DFT results

orthorhombic LaAg2 (No. 74), (011) surface plane, outermost layer Ag, subsurface LaAg by r²SCAN => isotropic surface stress f (tensile positive) 0.5 N/m
cubic K6SnI8 (No. 225) by r2SCAN+rVV10 => bulk modulus 12 GPa
tetragonal RbLiU2Se5 (No. 140) by r2SCAN+rVV10 => V_zz(Rb) -1.34 ×10²¹ V/m², EFG asymmetry (Rb) 0.00, Rb quadrupolar coupling constant C_Q (absolute value) 4.34 MHz, maximum rubidium nuclear quadrupole resonance (NQR) frequency 2.17 MHz, V_zz(Li) -0.056 ×10²¹ V/m², EFG asymmetry (Li) 0.00
triclinic BaSi7P10 (No. 1), (01-1) surface plane, outermost layer a half layer of P, subsurface Si and P and, on the other side, outermost layer a half layer of P, subsurface P and Si by r²SCAN => average surface energy 0.87 J m⁻², tensile surface stress averaged over both faces and all in-plane directions 1.1 N/m